Calculated properties

Crystal & Space group & Functional & K_0 [GPa] \\
\hline
cubic Fe₂NbSi & Fm3̄m, #225 & r2SCAN meta-GGA & 197 \\
MnZrO3 & R-3 & r²SCAN+U & 156 \\